Calculations on the (100) surface of SrNdGaO4 (Pna21) (against: CdTe) with band alignment in G0W0 (on r²SCAN's bands) (remark: 4f levels left out) yield a barrier for electrons from CdTe by G0W0 of 4.78 eV, a barrier for holes from CdTe by G0W0 of -0.41 eV and a limiting barrier from CdTe by G0W0 of -0.41 eV.